DFT results

- InNiSn [P4/nmm, #129]: r²SCAN unit-cell volume 116.3 Å³, number of formula units Z 2
- OsSiTi6 [Pm-3, #200]: r²SCAN cell volume (Z = 1) 125.7 Å³